At the LDA level, trigonal HgO (P3_221) (+2.4% strain along [0001], no Poisson relaxation) (remark: without LO-TO splitting) shows a highest phonon wavenumber at q = 0 (without LO–TO splitting) of 577 cm-1. At the PBEsol level, tetragonal BeS (P4_2/mnm) (+3% equibiaxial strain in (001)) (remark: without LO-TO splitting) shows a highest phonon wavenumber at q = 0 (without LO–TO splitting) of 605 cm-1. According to r2SCAN, Sr2ScWS3O3 (Cm) (remark: without LO-TO splitting) has a highest phonon wavenumber at q = 0 (without LO–TO splitting) of 748 cm-1. At the HSE06 level, trigonal AlAgS2 (P3m1) (under biaxial strain of +1% in the (10-10) plane, other dimensions fixed) (remark: without LO-TO splitting) shows a highest phonon wavenumber at q = 0 (without LO–TO splitting) of 440 cm-1. According to r2SCAN+U, In3VO6 (R-3) (remark: without LO-TO splitting) has a highest phonon wavenumber at q = 0 (without LO–TO splitting) of 663 cm-1. According to EAM (force field), hexagonal PdCo3Ni2 (P-6m2) (-0.5% equibiaxial strain in (11-20)) (remark: without LO-TO splitting) has a highest phonon wavenumber at q = 0 (without LO–TO splitting) of 310 cm-1. At the MACE-MPA-0 (machine-learned potential) level, hexagonal IrHfGe (P-6m2) (remark: without LO-TO splitting) shows a highest phonon wavenumber at q = 0 (without LO–TO splitting) of 214 cm-1. According to r2SCAN, n = 3 Ruddlesden–Popper Ti3Sr4O10 (-0.5% equibiaxial strain in (001)) (remark: without LO-TO splitting) has a highest phonon wavenumber at q = 0 (without LO–TO splitting) of 731 cm-1.